First-principles data

monoclinic H₂LiPS₂ (C2/m, no. 12) | r²SCAN+D4 | net spin moment: 0.00 μ_B/atom
Hg2SnCl6 (C2/m) | r2SCAN meta-GGA | mean atomic volume: 27.7 Å³ per atom
monoclinic Ga₃In (Cm, no. 8) | r2SCAN meta-GGA | net spin moment: 0.00 μ_B/atom
galaxite (manganese aluminate), start: HSE06 | G0W0 from HSE06 | HSE06+G0W0 band gap: 6.03 eV | minimum direct quasiparticle gap within a single spin channel (G_0W_0, HSE06 starting point): 6.03 eV | spin splitting of the conduction band edge (HSE06+G0W0): 0.00 eV | VBM spin splitting (G0W0, HSE06 starting point): 0.00 eV
Cu3TaSe2S2 (Cmm2) | r2SCAN meta-GGA | low-frequency dielectric constant: 6.5
tetragonal CdCl₄Tl₂ (I4/mmm, no. 139) | r2SCAN meta-GGA | ρ: 5.182 g/cm^3 | ⟨d_NN⟩: 2.732 angstrom | a-axis length: 5.194 angstrom | length of lattice vector c: 15.75 angstrom | ⟨d⟩ from the Tl site to its 9 NNs: 3.498 angstrom
zinc blende silicon carbide, (110)-oriented surface, 10.8 Å layer with hydrogen surface passivation | PBE+D3(BJ) (remark: doubtful: it includes the strain energy of another functional's geometry) | surface formation energy with respect to the bulk and H₂ molecules: 0.194 J m-2
cubic Cs₃PSe₃ (P2₁3, no. 198) | r²SCAN+rVV10 | mean atomic volume: 40.5 Å³ per atom
trigonal Fe₆Mn₂ScTi₃ (P3m1, no. 156), double counting: fixed, kelvin: 600 | PBEsol+DMFT at 600 K with a fixed double counting, paramagnetic | calculated paramagnetic-phase band gap from dynamical mean-field theory: 0.0 eV | DMFT quasiparticle mass enhancement m*/m_b: 2.0 | DMFT-calculated electronic heat capacity coefficient per f.u.: 131.6 mJ/(mol K²) | DMFT long-time local moment along one axis in the paramagnetic state, maximum over sites: 1.3 μ_B | largest equal-time local moment along one axis in DMFT: 2.45 μ_B
tetragonal cesium tetrachloromercurate (I4/mmm, no. 139) | r2SCAN meta-GGA | ρ: 4.10 g/cm^3 | formation energy with respect to competing phases: -5 meV atom⁻¹ | cohesion energy: 2.69 eV atom⁻¹
trigonal AlAs₃Ga₂ (P3m1, no. 156), (11-20)-oriented surface, thickness t = 6.0 Å | HSE06@PBE | calculated direct gap E_g,dir: 1.267 eV
ScMn2Co5B2 (P4/mbm) | GGA-PBE | E_form: -0.19 eV atom⁻¹